First-principles data

[r2SCAN+rVV10] Ag₂ZnSnS₄ (001) (space group I4̄2m, #121): surface ionisation energy = 5.29 eV
[r2SCAN + SOC] C₄H₁₈N₂O₉P₂ (space group P1̄, #2): r2SCAN band gap with spin-orbit coupling = 6.19 eV
[r2SCAN+rVV10] AlCrTe₄ (space group P2/m, #10): elastic constant C46 = -6.9 GPa
[r2SCAN meta-GGA] MgCdS₂ (space group P4̄m2, #115), at 300 kelvin: frequency at which the normalised accumulated lattice thermal conductivity for 100 nm crystallites reaches 50% = 72 cm⁻¹, frequency at which the normalised accumulated lattice thermal conductivity for 100 nm crystallites reaches 90% = 172 cm⁻¹
[r2SCAN+U and HSE06] FePtSbO6 (space group P-31c): εs = 16.1
[DFT (PBEsol)] TaNb9C5 (space group P3m1), B substituting for C (site 2 of 5), 20% B: N(E) within ~0.4 eV of EF = 0.543 states/eV per atom
[r2SCAN meta-GGA] Ti₃Ru₄Zn (space group R3̄m, #166): mean Bader basin volume V_Bader of Ti = 9.0 Å³, mean Bader basin volume V_Bader of Ru = 18.5 Å³, mean Bader basin volume V_Bader of Zn = 11.5 Å³
[HSE06 hybrid DFT] K₂Li(SCN)₃ (space group Pna2₁, #33): calculated bandgap energy = 5.67 eV
[r2SCAN meta-GGA] Y3Ru4Ga4 (space group I-43m): spectral position of the reflectivity minimum = 510 nm, reflectance at the local minimum of the reflection spectrum = 43 %
[r2SCAN+rVV10] Y₂MgP (space group R3̄m, #166): Y 4d orbital occupancy per atom = 2.2, barycentre of the filled part of the Y 4d band referenced to the Fermi energy = -1.80 eV, P 3p orbital occupancy per atom = 3.9, barycentre of the filled part of the P 3p band referenced to the Fermi energy = -2.93 eV
[r2SCAN+rVV10] CsYbS₂ (101̄4) (space group R3̄m, #166), outermost layer S, subsurface CsYb: E_vac − EF = 4.34 eV
[r2SCAN meta-GGA] Ag₄Au₅In (space group P4/mmm, #123): Ag 4d projected DOS at the Fermi level (states/eV per Ag atom) = 0.052, Au 5d projected DOS at the Fermi level (states/eV per Au atom) = 0.089, In 5s projected DOS at the Fermi level (states/eV per In atom) = 0.31, In 5p projected DOS at the Fermi level (states/eV per In atom) = 0.33
[r2SCAN with HSE06 band edges] Re on a GaAs(110) substrate (remark: this method failed a lab check: a barrier's change between two contacts on one III–V crystal; this method failed a lab check: a barrier's change between two nitrides or other such compounds on Si or Ge): n-SBH = 0.387 eV, p-SBH = 0.838 eV; vs measured: Re on GaAs: Schottky barrier for electrons 0.87 eV (film, 1e+16 carriers per cm³, MOCVD-grown GaAs, metal deposited in UHV, I-V)
[HSE06 hybrid DFT] glassy La₂₀Al₂₀O₆₀, silicon substitutional on aluminum, averaged over sites (remark: this method failed its lab check; a learned potential made the glass): transition level ε(+/-) measured from the VBM = 4.60 eV, transition level ε(+/-) measured down from the CBM = 0.67 eV
[r2SCAN+rVV10] hexagonal Ru(101̄1)/tetragonal Ba₂OTe(001) (remark: this method failed a lab check: work of separation): ideal work of separation (W_sep) = 1.11 J m⁻²
[r2SCAN+U] ZnNi(BO₃)₂ (space group R3̄, #148): shear modulus μ = 91 GPa, Young's modulus of elasticity = 234 GPa
[r2SCAN + SOC] Ra3SrS4 (space group Cmmm): ΔSO = 0.58 eV, valence-band spin splitting = 0.00 meV, spin-splitting parameter α of the valence band = 0.00 eV Å, energy separation of the spin-split conduction bands = 0.00 meV, SOC-induced spin-splitting parameter α (conduction band) = 0.00 eV Å
[r2SCAN meta-GGA] La4Rh6O19 (space group I23) (remark: the magnetic order is undecided): net magnetization = 0.28 μB per atom
[r2SCAN+rVV10 with HSE06 band edges] rhombohedral Bi₂Se₃(0001) on rhombohedral NiTiO₃(0001): hole barrier from Bi₂Se₃ into NiTiO₃ = 0.642 eV, electron barrier from NiTiO₃ into Bi₂Se₃ = -3.30 eV
[r2SCAN meta-GGA] Ni₁₋ₓPdₓ (x = 0.746) (space group Fm3̄m, #225), random substitutional alloy: site-averaged size of the atomic-sphere spin moment on palladium = 0.30 Bohr magnetons, site-averaged size of the atomic-sphere spin moment on nickel = 1.16 Bohr magnetons
[r2SCAN meta-GGA] ZnAl₂(SeO₃)₄ (space group Pc, #7): calculated bandgap energy = 4.38 eV
[r2SCAN meta-GGA] Ba₂RuIrO₆ (space group R3̄m, #166): Néel temperature TN = 219 K, mean-field critical temperature = 333 K, Curie–Weiss temperature = -254 K, magnon bandwidth W = 64 meV, maximum magnon velocity = 41 km s⁻¹, lowest magnon propagation speed = 25 km s⁻¹
[r2SCAN meta-GGA] Rh₂SnAs (space group P2₁/c, #14): Rh 4d orbital occupancy per atom = 8.3, barycentre of the filled part of the Rh 4d band referenced to the Fermi energy = -2.98 eV, Sn 5s orbital occupancy per atom = 1.4, barycentre of the filled part of the Sn 5s band referenced to the Fermi energy = -8.00 eV, Sn 5p orbital occupancy per atom = 2.5, barycentre of the filled part of the Sn 5p band referenced to the Fermi energy = -3.75 eV
[r2SCAN meta-GGA] Zr₂CoGa₈ (space group P4/mmm, #123): ε2 at 3 eV excluding the intraband (Drude) term = 21, ε2 at 5 eV excluding the intraband (Drude) term = 12
[HSE06 hybrid DFT] C₉H₂₀ClO₃PV (space group P1̄, #2): calculated bandgap energy = 4.53 eV
[r2SCAN meta-GGA] Sc₃ZnGa (space group Cmcm, #63): saturation magnetization = 0.20 T, DOS spin polarization at EF = 7 %
[DFT (PBEsol)] CaCePd2As2 (space group Pmma), -1.6% uniaxial strain along [001]: largest single-site spin moment (m_max) = 0.254 Bohr magnetons, E(ε) − E(0) = 1.990 meV atom⁻¹, uniaxial tensile stress (negative in compression) = -1.863 GPa, N(E) within ~0.4 eV of EF = 2.112 states/eV per atom, near-EF spin polarization = 15.16 %
[r2SCAN+rVV10] Sr₄Sb₂O (103) (space group I4/mmm, #139): surface energy per unit area = 0.41 J m⁻²
[DFT (PBEsol)] WRh (space group Pmma, #51): mass density = 16.49 g/cm³, energy relative to the most stable decomposition products = 27 meV atom⁻¹, total density of states (TDOS) at EF = 0.69 per eV per atom
[r2SCAN+rVV10] C₁₃H₈Cl₂N₆O₂ (space group P1̄, #2): electron effective mass mn* (density of states) = 7.3 mₑ, effective DOS Nc (T = 300 K) = 5e+20 cm⁻³, energy separation between the two lowest conduction bands = 0.03 eV, effective mass of a hole (m*h) = 27 mₑ, density-of-states mass md* for holes = 12 mₑ, valence-band effective DOS at 300 K = 1.1e+21 cm⁻³
[r2SCAN + SOC] CaAg₂GeSe₄ (space group I222, #23), p-type transport (remark: The undoped crystal's own electrons and holes change the coefficient by 10 μV/K or more up to 10¹⁸ per cm³ at 300 K, up to 10¹⁹ at 600 K and up to 10¹⁹ at 900 K, and the second set's often at heavier doping and lower temperature too. Those values hang on the gap, and on giving electrons and holes the same relaxation time. r2SCAN usually makes a gap too narrow. HSE06 gives these bands a gap of 0.63 eV): Seebeck coefficient α for a doping density of 1e+18/cm³ at 300 K = 347 μV/K, Seebeck coefficient α for a doping density of 1e+19/cm³ at 300 K = 190 μV/K, Seebeck coefficient α for a doping density of 1e+20/cm³ at 300 K = 59 μV/K
[r2SCAN+rVV10 with HSE06 band edges] hcp Er(0001) deposited on cubic InP(110) (remark: this method failed a lab check: a barrier's change between two metals on one substrate; 4f levels left out): n-SBH = 0.18 eV, p-SBH = 1.20 eV